DFT results

formula	symmetry	method	remark	formation energy [eV/atom]	observed
Cs<sub>2</sub>TlRhF<sub>6</sub>	Fm-3m	PET-MAD-S 1.6 (machine-learned potential)	-	-2.43	-
uranium diarsenide (UAs<sub>2</sub>)	P4/nmm	MS2	-	-0.61	formation enthalpy -251 kJ/mol, or -0.8671 eV/atom (298 K)
SrCaAl4O8	Pm	vdW-DF	-	-3.32	-
KZn(O2)Cl3	#14	r2SCAN+rVV10	-	-1.28	-
Li<sub>3</sub>Zr<sub>2</sub>TiRh<sub>3</sub>Sn<sub>2</sub>Ge	I-4m2	r2SCAN+rVV10	-	-0.79	-
K5Te3	I4/m	DFT-r2SCAN	-	-1.18	-
CsBiCdCl<sub>6</sub>	P312	r2SCAN+rVV10	-	-1.56	-
Rb2PbZnF6	Fm-3m	DFT-PBEsol	-	-2.51	-
Zr<sub>6</sub>RhBi	Pm-3	DFT-r2SCAN	-	-0.30	-
CaLaTeSe	R3m	r2SCAN+rVV10	-	-2.04	-
LiY<sub>2</sub>MgSn<sub>2</sub>Bi<sub>2</sub>	P-4m2	r2SCAN+rVV10	-	-0.69	-
Na<sub>2</sub>SiSO<sub>6</sub>	R3	r2SCAN+D3(BJ)	-	-1.91	-
Sr<sub>4</sub>WN<sub>4</sub>Cl<sub>2</sub>	P2<sub>1</sub>/m	DFT-r2SCAN	-	-1.64	-
Ag13Au2	P-1	DFT-r2SCAN	-	-0.03	-
Ag<sub>6</sub>SbPSe<sub>6</sub>	R3	MS2	doubtful: it includes the strain energy of another functional's geometry	-0.03	-
La<sub>2</sub>Pd<sub>4</sub>AgSb<sub>3</sub>	P-4m2	DFT-r2SCAN	-	-0.90	-